Y$_3$Ru$_2$Ni intermetallic (P4/mmm, no. 123) by HSE06 => unit-cell volume 115.9 Å³, number of formula units Z 1, volume per atom 19.32 Å³
rubidium bismuth telluride (RbBiTe$_2$) (R$\bar{3}$m, no. 166) by r2SCANh => unit cell volume (hexagonal axes) 466.9 Å³, number of atoms in the cell 12